formula & space group & method & heat of formation [eV per atom] & experiment \\
\hline
orthorhombic ordered Sn$_{0.5}$Si$_{0.5}$C & Pmm2, #25 & DFT-r2SCAN & 0.76 & - \\
rhombohedral Ge$_{2}$PbTe$_{4}$ & R$\bar{3}$m, #166 & rev-vdW-DF2 & -0.09 & - \\
LaEuH5 & I41md & DFT-r2SCAN & -0.69 & - \\
monoclinic C$_{2}$Mn$_{3}$N$_{2}$S$_{4}$ & C2/m, #12 & r2SCAN+rVV10 & -0.22 & - \\
orthorhombic Ca$_{3}$CuPt & Pmmn, #59 & DFT-r2SCAN & -0.48 & - \\
MnNi2Al2 & I4mm & DFT-r2SCAN & -0.49 & - \\
γ′-Ni$_{3}$Ti & - & SCAN & -0.48 & Ni3Ti (P63/mmc): formation enthalpy = -140.3 kJ/mol, or -0.3635 eV/atom \\
trigonal BaBr$_{2}$N$_{2}$ & P$\bar{3}$m1, #164 & r2SCAN+rVV10 & -1.49 & - \\